First-principles data

zinc titanium fluoride (Zn2TiF8) (C2/m), electron transport
functional: HSE06 + spin-orbit coupling
remark: The electrons are so heavy that they may hop rather than move in bands, which the calculation assumes
thermoelectric power (TEP) at 300 K with doping of 1e+18 per cubic centimetre: -707 μV/K
thermoelectric power (TEP) at 300 K with doping of 1e+19 per cubic centimetre: -509 μV/K
thermoelectric power (TEP) at 300 K with doping of 1e+20 per cubic centimetre: -313 μV/K
thermoelectric power (TEP) at 300 K with doping of 1e+21 per cubic centimetre: -138 μV/K